First-principles data

Q: What does r2SCAN meta-GGA give for BaMnSi2S6 [C2/c]?
A: The C11 is 87.9 GPa, the C12 is 32.1 GPa, the C13 is 29.6 GPa, the C22 is 76.2 GPa, the C23 is 33.3 GPa and the C33 is 95.9 GPa.

Task: estimate the r²SCAN with HSE06 band edges result for Zr on the Y site in hexagonal yttrium oxysulfide.
Answer: ZPL (h⁺ capture at q = 0) 3.49 eV, relaxation energy for hole capture in charge state 0 0.87 eV, ⟨ħω⟩ (h⁺ capture, initial q = 0) 55 meV, lower bound on the electron–phonon coupling strength (Huang–Rhys S) for hole capture at defect charge 0 15.6, classical activation barrier to radiationless hole capture at a centre of charge 0 1.99 eV and free-to-bound emission peak (radiative hole capture, initial q = 0) 2.63 eV

Task: estimate the r2SCAN meta-GGA result for Sc3AsPO [P21/m].
Answer: C46 10.7 GPa

Task: estimate the r²SCAN shifted to the HSE06 gap result for Y2Ga3Al3(BO3)8 [P1].
Answer: lowest photon energy with direct absorption coefficient α_dir ≥ 1 μm⁻¹ 7.30 eV, calculated offset of the absorption onset above the band gap 0.19 eV, lowest photon energy with direct absorption coefficient α_dir ≥ 10 μm⁻¹ 7.95 eV, direct optical absorption coefficient α at λ = 589 nm 0.00 per μm and theoretical maximum power conversion efficiency of a 0.5 μm thick solar cell from direct absorption 0.0 %

Q: What does r2SCAN meta-GGA give for SrLaZnGa [F-43m]?
A: The volume-normalised absorption cross-section of a small spherical particle in water over 400–700 nm is 23 μm²/μm³ and the volume-normalised absorption cross-section of a small spherical particle in water over 700–1350 nm is 5.9 μm²/μm³.

Q: What does MACE-MPA-0 (machine-learned potential) give for ruthenium diboride [Pmmn] (biaxial ε∥ = -1%, (100) plane)?
A: The lowest zone-center optical phonon frequency (negative if imaginary) is 158.3 1/cm.

Q: What does r2SCAN meta-GGA give for Li9NTe3 [Pm-3m]?
A: The formation energy is -1.0 eV atom⁻¹.

Q: What does r2SCAN meta-GGA give for Pt6InGe [P4/mmm]?
A: The bulk modulus B0 is 225 GPa.

Task: estimate the HSE06 hybrid DFT result for C15H13N3O4 [P21].
Answer: calculated energy gap 2.5 eV

Q: What does r2SCAN meta-GGA give for BaRu2O6 [Pbam]?
A: The bulk modulus B0 is 146 GPa.

Task: estimate the MS2 result for SrGaSiH [P3m1] (biaxial ε∥ = +2.4%, (10-10) plane).
Answer: strain energy Es 6.933 meV/atom and mean in-plane stress σ∥ (positive = tensile) 2.524 GPa

Q: What does PET-MAD-S 1.6 (machine-learned potential) give for Zr5Sn4 [P63/mcm]?
A: The cell volume per atom is 22 A^3/atom.